1. Sr3N2 (C2/m): r2SCAN shifted to the HSE06 gap refractive index at long wavelengths 2.43, electronic permittivity 5.89, refractive index at 589 nm 2.76, birefringence at long wavelengths 0.105, birefringence at 589 nm 0.164, onset of direct absorption at 1 per μm 2.30 eV
2. orthorhombic Zn5Te4S (Imm2): r2SCAN+rVV10 shifted to the HSE06 gap refractive index at long wavelengths 2.67, electronic permittivity 7.15, refractive index at 589 nm 2.94, birefringence at long wavelengths 0.018, birefringence at 589 nm 0.014, onset of direct absorption at 1 per μm 2.26 eV
3. BaZrO3 (Imma): r2SCAN shifted to the HSE06 gap refractive index at long wavelengths 2.04, electronic permittivity 4.16, refractive index at 589 nm 2.08, birefringence at long wavelengths 0.001, birefringence at 589 nm 0.001, Abbe number 36 [lab value: BaZrO3 (Pm-3m): electronic permittivity 4]
4. rhombohedral BiCuF6 (R-3): r2SCAN shifted to the HSE06 gap refractive index at long wavelengths 2.01, electronic permittivity 4.05, refractive index at 589 nm 2.52, birefringence at long wavelengths 0.098, birefringence at 589 nm 0.262, onset of direct absorption at 1 per μm 2.21 eV
5. monoclinic C5H2N2O6U (C2/c): r2SCAN+rVV10 shifted to the HSE06 gap refractive index at long wavelengths 1.82, electronic permittivity 3.32, refractive index at 589 nm 1.87, birefringence at long wavelengths 0.231, birefringence at 589 nm 0.276, Abbe number 22
6. trigonal AcPdIrO6 (P-31c): r2SCAN shifted to the HSE06 gap refractive index at long wavelengths 2.66, electronic permittivity 7.07, refractive index at 589 nm 3.88, birefringence at long wavelengths 0.267, birefringence at 589 nm 0.704, onset of direct absorption at 1 per μm 1.68 eV
7. monoclinic Ag2TeO5 (Cc): r2SCAN shifted to the HSE06 gap refractive index at long wavelengths 2.96, electronic permittivity 8.74, refractive index at 589 nm 2.29, birefringence at long wavelengths 1.112, birefringence at 589 nm 1.131, onset of direct absorption at 1 per μm 1.30 eV
8. orthorhombic CdSO4 (Cmcm): r2SCAN shifted to the HSE06 gap refractive index at long wavelengths 1.66, electronic permittivity 2.77, refractive index at 589 nm 1.68, birefringence at long wavelengths 0.029, birefringence at 589 nm 0.029, Abbe number 69
9. trigonal ZnPdTeO6 (P-31c): r2SCAN shifted to the HSE06 gap refractive index at long wavelengths 2.33, electronic permittivity 5.43, refractive index at 589 nm 2.45, birefringence at long wavelengths 0.248, birefringence at 589 nm 0.296, Abbe number 14
10. monoclinic Ba2B4Se13 (P21/c): r2SCAN shifted to the HSE06 gap refractive index at long wavelengths 2.46, electronic permittivity 6.06, refractive index at 589 nm 2.67, birefringence at long wavelengths 0.347, birefringence at 589 nm 0.501, onset of direct absorption at 1 per μm 2.48 eV
11. rhombohedral CsNa(BF4)2 (R-3): r2SCAN shifted to the HSE06 gap refractive index at long wavelengths 1.35, electronic permittivity 1.82, refractive index at 589 nm 1.35, birefringence at long wavelengths 0.003, birefringence at 589 nm 0.003, Abbe number 130
12. SrCd2P2 (P-3m1): r2SCAN shifted to the HSE06 gap refractive index at long wavelengths 3.07, electronic permittivity 9.43, refractive index at 589 nm 3.59, birefringence at long wavelengths 0.069, birefringence at 589 nm 0.119, onset of direct absorption at 1 per μm 1.56 eV
13. trigonal Rb3Bi2Cl9 (P321): r2SCAN shifted to the HSE06 gap + SOC refractive index at long wavelengths 1.92, electronic permittivity 3.67, refractive index at 589 nm 2.02, birefringence at long wavelengths 0.002, birefringence at 589 nm 0.006, Abbe number 9.1
14. monoclinic Rb2SrUS4 (P2/m): r2SCAN+rVV10 shifted to the HSE06 gap refractive index at long wavelengths 2.03, electronic permittivity 4.11, refractive index at 589 nm 2.10, birefringence at long wavelengths 0.130, birefringence at 589 nm 0.186, onset of direct absorption at 1 per μm 2.89 eV
15. C14H16Cl2N2O6 (P-1): r2SCAN+rVV10 shifted to the HSE06 gap refractive index at long wavelengths 1.78, electronic permittivity 3.16, refractive index at 589 nm 1.86, birefringence at long wavelengths 0.492, birefringence at 589 nm 0.648, onset of direct absorption at 1 per μm 2.51 eV
16. triclinic C19H17NaO19Zn3 (P1): r2SCAN+rVV10 shifted to the HSE06 gap refractive index at long wavelengths 1.72, electronic permittivity 2.94, refractive index at 589 nm 1.75, birefringence at long wavelengths 0.291, birefringence at 589 nm 0.325, Abbe number 26
17. tetragonal Ru2Si3: r2SCAN shifted to the HSE06 gap refractive index at long wavelengths 4.26, electronic permittivity 18.1, refractive index at 589 nm 5.42, birefringence at long wavelengths 0.151, birefringence at 589 nm 0.333, onset of direct absorption at 1 per μm 1.61 eV
18. SrSeO3 (P21/m): r2SCAN shifted to the HSE06 gap refractive index at long wavelengths 1.83, electronic permittivity 3.36, refractive index at 589 nm 1.86, birefringence at long wavelengths 0.146, birefringence at 589 nm 0.157, Abbe number 39
19. hexagonal Sr3InN3 (P63/m): r2SCAN shifted to the HSE06 gap refractive index at long wavelengths 2.53, electronic permittivity 6.42, refractive index at 589 nm 2.95, birefringence at long wavelengths 0.448, birefringence at 589 nm 0.621, onset of direct absorption at 1 per μm 1.62 eV
20. tetragonal RbPbBr2Cl (I4/mcm): r2SCAN shifted to the HSE06 gap + SOC refractive index at long wavelengths 2.04, electronic permittivity 4.15, refractive index at 589 nm 2.22, birefringence at long wavelengths 0.060, birefringence at 589 nm 0.093, onset of direct absorption at 1 per μm 1.78 eV
21. monoclinic (C2H10N2)Br2 (C2/m): r2SCAN+rVV10 shifted to the HSE06 gap refractive index at long wavelengths 1.68, electronic permittivity 2.83, refractive index at 589 nm 1.71, birefringence at long wavelengths 0.038, birefringence at 589 nm 0.042, Abbe number 42
22. YCuOSe (P4/nmm): r2SCAN shifted to the HSE06 gap refractive index at long wavelengths 2.58, electronic permittivity 6.66, refractive index at 589 nm 2.76, birefringence at long wavelengths 0.088, birefringence at 589 nm 0.144, onset of direct absorption at 1 per μm 2.48 eV
23. trigonal CsYPuBr6 (P-31c): r2SCAN+rVV10 shifted to the HSE06 gap refractive index at long wavelengths 1.87, electronic permittivity 3.50, refractive index at 589 nm 1.43, birefringence at long wavelengths 0.182, birefringence at 589 nm 0.530, onset of direct absorption at 1 per μm 1.70 eV
24. PbN2I2 (C2/m): r2SCAN shifted to the HSE06 gap + SOC refractive index at long wavelengths 2.24, electronic permittivity 5.01, refractive index at 589 nm 2.49, birefringence at long wavelengths 0.142, birefringence at 589 nm 0.250, onset of direct absorption at 1 per μm 2.64 eV